{"formula": "K₂PbUTe₄", "sg": "P2/m, No. 10", "xc": "r²SCAN+rVV10", "unit-cell volume (8 atoms) [Å³]": 294.6, "volume per atom [Å³]": 36.83}